Simulation summary

We ran HSE06 + spin-orbit coupling on MgCuP (Pnma) and found that its ratio of a-axis electrical conductivity to relaxation time at 300 K without doping is 0.00013 ×10¹⁸ per Ω m s, its ratio of a-axis electrical conductivity to relaxation time at 600 K without doping is 0.045 ×10¹⁸ per Ω m s, its ratio of a-axis electrical conductivity to relaxation time at 900 K without doping is 0.41 ×10¹⁸ per Ω m s, its intrinsic σ/τ along b at 300 K is 0.00032 ×10¹⁸ per Ω m s, its intrinsic σ/τ along b at 600 K is 0.091 ×10¹⁸ per Ω m s and its intrinsic σ/τ along b at 900 K is 0.74 ×10¹⁸ per Ω m s.

We ran HSE06 + spin-orbit coupling on ordered Hg0.75Cd0.25S (I-42m) and found that its ratio of a-axis electrical conductivity to relaxation time at 600 K without doping is 0.0019 ×10¹⁸ per Ω m s, its ratio of a-axis electrical conductivity to relaxation time at 900 K without doping is 0.048 ×10¹⁸ per Ω m s, its intrinsic σ/τ along c at 600 K is 0.0019 ×10¹⁸ per Ω m s and its intrinsic σ/τ along c at 900 K is 0.048 ×10¹⁸ per Ω m s.

When ordered AgGaTe0.5Se1.5 (C2) is calculated with r2SCAN + spin-orbit coupling (remark: The undoped crystal's own electrons and holes change the coefficient by 10 μV/K or more up to 10¹⁸ per cm³ at 900 K, and the second set's often at heavier doping and lower temperature too. Those values hang on the gap, and on giving electrons and holes the same relaxation time. r2SCAN usually makes a gap too narrow. HSE06 gives these bands a gap of 1.29 eV), the ratio of electrical conductivity to relaxation time along the highest-conductivity axis at 600 K without doping is 0.0017 ×10¹⁸ per Ω m s, the ratio of electrical conductivity to relaxation time along the highest-conductivity axis at 900 K without doping is 0.043 ×10¹⁸ per Ω m s, the intrinsic conductivity per relaxation time σ/τ at 600 K along the second most conductive axis is 0.0015 ×10¹⁸ per Ω m s, the intrinsic conductivity per relaxation time σ/τ at 900 K along the second most conductive axis is 0.040 ×10¹⁸ per Ω m s, the intrinsic conductivity per relaxation time σ/τ at 600 K along the least conductive axis is 0.0014 ×10¹⁸ per Ω m s and the intrinsic conductivity per relaxation time σ/τ at 900 K along the least conductive axis is 0.037 ×10¹⁸ per Ω m s.

We ran HSE06 + spin-orbit coupling on BaP8 (P-1) and found that its relaxation-time-normalized electrical conductivity of the undoped crystal at 900 K is 0.0012 ×10¹⁸ per Ω m s.

When WZ indium phosphide is calculated with HSE06 + spin-orbit coupling, the relaxation-time-normalized electrical conductivity of the undoped crystal at 900 K is 0.00050 ×10¹⁸ per Ω m s.

We ran r2SCAN + spin-orbit coupling on orthorhombic antiperovskite Ba3GeO (remark: The undoped crystal's own electrons and holes change the coefficient by 10 μV/K or more up to 10¹⁹ per cm³ at 600 K and up to 10²⁰ at 900 K, and the second set's often at heavier doping and lower temperature too. Those values hang on the gap, and on giving electrons and holes the same relaxation time. r2SCAN usually makes a gap too narrow. HSE06 gives these bands a gap of 0.57 eV) and found that its intrinsic σ/τ along c at 300 K is 0.00031 ×10¹⁸ per Ω m s, its intrinsic σ/τ along c at 600 K is 0.069 ×10¹⁸ per Ω m s and its intrinsic σ/τ along c at 900 K is 0.58 ×10¹⁸ per Ω m s.

We ran HSE06 + spin-orbit coupling on Ba2Bi2O2S3 (C2/m) and found that its relaxation-time-normalized electrical conductivity of the undoped crystal at 900 K is 0.00015 ×10¹⁸ per Ω m s.

When ZrBeSi (P63/mmc) is calculated with HSE06 + spin-orbit coupling, the ratio of a-axis electrical conductivity to relaxation time at 300 K without doping is 100 ×10¹⁸ per Ω m s, the ratio of a-axis electrical conductivity to relaxation time at 600 K without doping is 120 ×10¹⁸ per Ω m s, the ratio of a-axis electrical conductivity to relaxation time at 900 K without doping is 150 ×10¹⁸ per Ω m s, the intrinsic σ/τ along c at 300 K is 120 ×10¹⁸ per Ω m s, the intrinsic σ/τ along c at 600 K is 140 ×10¹⁸ per Ω m s and the intrinsic σ/τ along c at 900 K is 160 ×10¹⁸ per Ω m s.

We ran r2SCAN + spin-orbit coupling on RhSnS (P21/c) (remark: The undoped crystal's own electrons and holes change the coefficient by 10 μV/K or more up to 10¹⁸ per cm³ at 300 K, up to 10¹⁹ at 600 K and up to 10²⁰ at 900 K, and the second set's often at heavier doping and lower temperature too. Those values hang on the gap, and on giving electrons and holes the same relaxation time. r2SCAN usually makes a gap too narrow. HSE06 gives these bands a gap of 0.53 eV) and found that its relaxation-time-normalized electrical conductivity of the undoped crystal at 300 K is 0.032 ×10¹⁸ per Ω m s, its relaxation-time-normalized electrical conductivity of the undoped crystal at 600 K is 1.1 ×10¹⁸ per Ω m s and its relaxation-time-normalized electrical conductivity of the undoped crystal at 900 K is 4.2 ×10¹⁸ per Ω m s.

When SrIrP (P213) is calculated with HSE06 + spin-orbit coupling, the relaxation-time-normalized electrical conductivity of the undoped crystal at 300 K is 140 ×10¹⁸ per Ω m s, the relaxation-time-normalized electrical conductivity of the undoped crystal at 600 K is 140 ×10¹⁸ per Ω m s and the relaxation-time-normalized electrical conductivity of the undoped crystal at 900 K is 140 ×10¹⁸ per Ω m s.

We ran r2SCAN + spin-orbit coupling on Hf2Ru3Sb2 (R3m) (remark: The undoped crystal's own electrons and holes change the coefficient by 10 μV/K or more up to 10¹⁸ per cm³ at 600 K and up to 10¹⁹ at 900 K, and the second set's often at heavier doping and lower temperature too. Those values hang on the gap, and on giving electrons and holes the same relaxation time. HSE06 gives these bands a gap of 1.05 eV) and found that its ratio of a-axis electrical conductivity to relaxation time at 600 K without doping is 0.035 ×10¹⁸ per Ω m s, its ratio of a-axis electrical conductivity to relaxation time at 900 K without doping is 0.57 ×10¹⁸ per Ω m s, its intrinsic σ/τ along c at 600 K is 0.032 ×10¹⁸ per Ω m s and its intrinsic σ/τ along c at 900 K is 0.49 ×10¹⁸ per Ω m s.

We ran r2SCAN + spin-orbit coupling on potassium tetrabromopalladate(II) (K2PdBr4) (P4/mmm) (remark: The undoped crystal's own electrons and holes change the coefficient by 10 μV/K or more up to 10¹⁸ per cm³ at 900 K, and the second set's often at heavier doping and lower temperature too. Those values hang on the gap, and on giving electrons and holes the same relaxation time. r2SCAN usually makes a gap too narrow. HSE06 gives these bands a gap of 2.42 eV) and found that its relaxation-time-normalized electrical conductivity of the undoped crystal at 900 K is 0.0051 ×10¹⁸ per Ω m s.